compound, symmetry, method, average Bader charge of Mg [e], average Bader charge of Be [e], average Bader charge of Te [e]
MgBeTe2, "I-42d, no. 122", r²SCAN+rVV10, 1.60, 1.56, -1.58